DFT results

1. GdScWO6 [P321]: r2SCAN+U volume of the conventional unit cell (27 atoms) 344.5 Å³
2. Tl2TbDySe4 [P2/m, no. 10]: r2SCAN+rVV10 volume of the unit cell 228.1 Å³, number of formula units Z 1, volume per atom 28.51 Å³
3. KAsS2 [Cc, no. 9]: r2SCAN unit cell volume (Z = 4) 472.3 Å³
4. L10 AuAg [P4/mmm, no. 123]: PBE unit cell volume 35.64 Å³, number of atoms in the cell 2